Ag$_3$BiSe$_3$ [R$\bar{3}$, #148]
functional: r²SCAN+rVV10
NN Ag–Se separation: 2.66 Å
NN Bi–Se separation: 2.94 Å

Ca$_2$Ga$_3$Al$_2$ [C2/m, #12]
functional: r2SCAN
distance between nearest gallium atoms: 2.56 Å
NN Ga–Al separation: 2.63 Å
NN Ca–Ga separation: 3.06 Å

Sc2AgSn3 [C2/c]
functional: r2SCAN
NN Ag–Sn separation: 2.94 Å
NN Sc–Sn separation: 2.99 Å

K$_2$Co$_3$F$_8$ [C2/m, #12]
functional: r²SCAN+U
NN Co–F separation: 2.02 Å
NN K–F separation: 2.55 Å